Calculated properties

Formula  Symmetry  System  Method  Remark  Net moment [μB/atom]
rock-salt AlN  -  -  r2SCAN+rVV10  -  0.00
double perovskite WFeSr₂O₆  -  -  r2SCAN+U  -  0.00
CoFeSi  P6₃/mmc  constrained to the FeCoGa lattice  LDA (VWN)  -  0.77
Zn5SeS4  I-4m2  -  HSE06  -  0.00
MnSb₂Se₄  C2/m  -  r2SCAN+rVV10  -  0.00
Ni₄Mo  R3̄m  -  AM05  -  0.33
HfCuF6  P-3  -  PBEsol  doubtful  0.13
3R-AlCuO₂  -  -  HSE06  -  0.00
Ag₃Ti₂  I4/mmm  at p = 10 GPa  HSEsol  -  0.43
AcMoB₂O₆  R3̄  -  r2SCAN+U  -  0.30
Dy5SiS5  Cm  -  r²SCAN  4f moments left out  0.00
Ba3In2(AsO4)4  P21/c  -  HSE06  -  0.00
IrNiLaO₆  P1  -  r²SCAN  the magnetic order is undecided  0.00
Li5RhO5  C2/m  -  r²SCAN  -  0.00
AuNi  P4/nmm  -  PBEsol  -  0.25
Cu₂Se₃  P3m1  -  r2SCAN+rVV10  -  0.00